First-principles data

1. TmTl (110) deposited on La$_{2}$O$_{2}$Te (103): r2SCAN+rVV10 (remark: this method failed a lab check: work of separation) interfacial work of separation 1.08 J m-2
2. Fm-3m YH2(111) on Pnma TiSi(001): r2SCAN+rVV10 interfacial work of separation 2.31 J m-2, minimum interfacial distance 1.89 Å, ΔΦ (YH$_{2}$ relative to TiSi) -1.09 eV